Computed values

Mo3BaO3N2 [Pmna]
functional: r2SCAN
magnetic moment per formula unit: 0.00 μB

PtNiCo5Fe7 [Amm2]
functional: optB88-vdW
remark: another spin order may be lower
total spin moment per formula unit: 28.83 μB

Sc24GeTe11S24 [Pmmm]
functional: LAK
total spin moment: 0.00 μB/formula unit

Ga2Co2V3 [R-3m]
functional: r2SCAN
magnetic moment: 0.00 μB per formula unit

Hf3Se2 [P6_3/mmc]
functional: r2SCAN
total spin moment: 0.00 μB per formula unit

Na2SrMnV2O8 [P21/c]
functional: r²SCAN+U
total magnetic moment: 5.00 μB per formula unit

Co5Si3 [P6_3/mcm]
functional: r2SCAN
total spin moment: 4.71 μB per formula unit

NiZr2Si [Amm2]
functional: r2SCAN
remark: the magnetic order is undecided
net magnetic moment: 0.77 μB per formula unit

NaSr2N [P-3m1]
functional: r2SCAN
net magnetic moment: 0.00 μB/formula unit

Rh4Ni3 [Cm]
functional: optB88-vdW
net moment per formula unit: 1.80 μB

PtCr3V4 [P4/mmm]
functional: r2SCAN
magnetic moment: 0.19 μB/formula unit

V2CAs [P6_3/mmc]
functional: vdW-DF3-opt2
net moment: 0.00 μB/formula unit